r2SCAN gives tetragonal CaIn7Pd2 in I4/mmm a total magnetic moment per atom of 0.00 μB/atom.
PET-OMat-S (machine-learned potential) gives rhombohedral GaLaPd2 in R-3m a minimum optical phonon frequency ω_min at the Γ point (imaginary modes negative) of 82.95 cm^-1.